Q: What does strained cells' levels (r2SCAN, without spin-orbit coupling) give for Ba2CeS4 in Pbam?
A: The CBM deformation potential E_def is 0.4 eV.

Q: What does strained cells' levels (r2SCAN, without spin-orbit coupling) give for ZnMgTeSe in No. 156 (temperature: 900, bands: hse06, carriers: electrons, doping: 19)?
A: The CBM deformation potential E_def is 5.2 eV.

Q: What does strained cells' levels (r2SCAN, without spin-orbit coupling) give for BiGa2NaKSb7 in No. 31 (temperature: 600, bands: hse06, carriers: electrons, doping: 19)?
A: The CBM deformation potential E_def is 3.5 eV.

Task: estimate the strained cells' levels (r2SCAN, without spin-orbit coupling) result for Ag2AlBSe4 in I-4.
Answer: CBM deformation potential E_def 6.1 eV